Simulation summary

HSE06 with r2SCAN's spin-orbit shift run on HfSeS on PtSeTe (remark: unreliable, as it has next to no gap) finished: theoretical lower sheet's gap = 1.13 eV, theoretical upper sheet's gap = 1.41 eV